- monoclinic Al4Ge3SiSe4 in Pm, no. 6: the RPA on a reaction (on r²SCAN's orbitals) reaction energy ΔE_r for liberating Se(s) at the RPA level 1.96 eV per Se atom